First-principles data

Q: What does DFT (r2SCAN) give for PtTi2 (I4/mmm)?
A: The unit cell volume (6 atoms) is 95.40 Å³.

Q: What does DFT (PBEsol) give for rutile-type zirconia?
A: The unit cell volume is 75.80 Å³, the number of formula units Z is 2 and the volume per atom is 12.63 Å³.

Task: estimate the PET-OMat-S+D3(BJ) (machine-learned potential) result for SnHfS4 (P2/m).
Answer: unit cell volume (6 atoms) 133.0 Å³

Task: estimate the DFT (PBEsol) result for PtNiVSi3 (I212121).
Answer: unit cell volume (24 atoms) 351.2 Å³

Q: What does PET-OMat-S (machine-learned potential) give for L10 MnGa (P4/mmm)?
A: The unit cell volume is 26.95 Å³ and the number of formula units Z is 1.

Q: What does DFT (r2SCAN) give for Mg3ZnS4 (P-43m)?
A: The unit cell volume is 174.5 Å³ and the number of formula units Z is 1.

Q: What does DFT (r2SCAN) give for Re7W2Zr4 (R-3m)?
A: The unit cell volume (hexagonal axes) is 673.1 Å³, the number of formula units Z is 3 and the volume per atom is 17.26 Å³.

Q: What does DFT (r2SCAN) give for In8Ca19N7 (Fm-3m)?
A: The unit cell volume (136 atoms) is 3161 Å³.